First-principles data

formula  space group  functional  remark  result
Bi6Se5  No. 12  DFT (PBEsol)  -  unit cell volume (Z = 2) 613.8 Å³; volume per atom 27.90 Å³
GaIn3AlN5  No. 160  GFN1-xTB (tight binding)  -  cell volume V (hexagonal axes) 460.9 Å³; number of formula units Z 3
InB3N4  No. 44  PBE+D3(BJ)  -  unit cell volume 183.6 Å³; number of formula units Z 2; volume per atom 11.47 Å³
Ni2CuZn4  No. 139  TM  -  unit cell volume (Z = 2) 182.2 Å³; volume per atom 13.01 Å³
La3YSn4  No. 8  DFT (PBEsol)  -  unit-cell volume (16 atoms) 478.3 Å³
B2 YZn  -  DFT (PBEsol)  -  volume of the unit cell 43.61 Å³; number of atoms in the cell 2; volume per atom 21.80 Å³
zincblende MgTe  -  DFT (PBEsol)  -  volume of the unit cell (Z = 4) 266.9 Å³; volume per atom 33.37 Å³
Cd2Hg2Te3S  No. 1  DFT (PBEsol)  doubtful: it relaxed to a cell whose proportions differ from the given one's by over 8%  volume of the conventional unit cell 255.0 Å³; number of formula units Z 1
Fe4RhGa5  P4/mmm  DFT-LDA  -  unit cell volume (10 atoms) 116.0 Å³
Fe3O4F  Cc  r2SCAN+U  -  cell volume V (32 atoms) 332.8 Å³; volume per atom 10.40 Å³
CTGS (Ca3Ga3TaSi2O14)  -  PBE0  -  conventional cell volume 285.0 Å³; number of atoms in the cell 23
ordered RbBr0.5I0.5  No. 123  DFT (PBEsol)  -  unit cell volume (4 atoms) 179.0 Å³
In3P2Sb  No. 156  AM05  -  unit cell volume (Z = 1) 173.6 Å³; volume per atom 28.94 Å³
Ba2SrCa  R3m  r2SCAN meta-GGA  -  unit cell volume (hexagonal axes) 684.5 Å³; number of formula units Z 3; volume per atom 57.04 Å³
SbB2As3  P-3m1  DFT-LDA  -  unit-cell volume (Z = 2) 206.7 Å³; volume per atom 17.23 Å³
LiAg7  No. 225  GFN1-xTB (tight binding)  -  unit-cell volume (Z = 4) 588.7 Å³
Ta5Bi  No. 10  DFT (PBEsol)  -  unit cell volume (6 atoms) 111.5 Å³; volume per atom 18.58 Å³
ScGd  No. 221  DFT-LDA  not the ground state  volume of the conventional unit cell 50.93 Å³; number of atoms in the cell 2
Mg2Zn3SSe4  No. 160  PET-MAD-S 1.6 (machine-learned potential)  -  conventional cell volume (hexagonal axes) 702.9 Å³; number of formula units Z 3
Ga5AlN3As3  No. 6  PET-MAD-S 1.6 (machine-learned potential)  -  volume of the unit cell 196.2 Å³; number of formula units Z 1
Au2O3  Fdd2  DFT (PBE)  -  unit cell volume 554.4 Å³; number of atoms in the cell 40
HgI2  No. 164  r2SCAN+D4  -  volume of the unit cell 111.0 Å³; number of formula units Z 1; volume per atom 37.01 Å³
Sr2MgPd4In3  No. 115  r2SCAN meta-GGA  -  unit cell volume 232.7 Å³; number of atoms in the cell 10
V4AuSnC2  No. 187  HSE06 hybrid DFT  -  cell volume (8 atoms) 100.9 Å³